Calculated properties

1. HfMn6Ge6 (space group P6/mmm): r2SCAN compliances at 0 K (S11 + S12) 3.11 1/TPa, compliances at 0 K (S13) -0.57 1/TPa, compliances at 0 K (S33) 3.33 1/TPa
2. Al<sub>2</sub>Y<sub>3</sub> (space group P4<sub>2</sub>/mnm, no. 136): r2SCAN compliances at 0 K (S11 + S12) 8.45 1/TPa, compliances at 0 K (S13) -3.23 1/TPa, compliances at 0 K (S33) 12.6 1/TPa